Simulation summary

Cu3TaTe3S in R3m was studied in r2SCAN+rVV10, where its calculated E_gap equals 1.2 eV.
RuMnLaCaO6 in Pc was studied in r2SCAN+U, where its valence-band effective DOS at room temperature equals 5.5e+19 per cm³, its VB1–VB2 splitting in the spin channel of the VBM equals 0.00 eV and its magnitude of the VBM offset between spin channels equals 0.87 eV.
Within r2SCAN with HSE06 band edges, interstitial Na in K5Na3Mo4O16 in P1 (in the growth that favours it most) (remark: further charges may be stable) is found to have a ΔHf (EF = E_VBM + Eg/2) of -0.52 eV.
BiFeSe in Pbca (at 300 K) was studied in r²SCAN, where its cubic-to-harmonic force ratio in percent at classical thermal displacements equals 24, its percentage contribution of four-phonon processes to the scattering of heat-carrying phonons equals 5 and its 100 × κC/(κP + κC) equals 4.